Simulation summary

compound & space group & system & functional & lowest Γ-point phonon frequency excluding acoustic modes (imaginary reported as negative) [1/cm] \\
\hline
YSc2Ge4 & Immm & - & DFT-PBEsol & 50.39 \\
Sc2CrN3 & I4/mmm & on the lattice of Sc2TiN3 & DFT-r2SCAN & 112.5 \\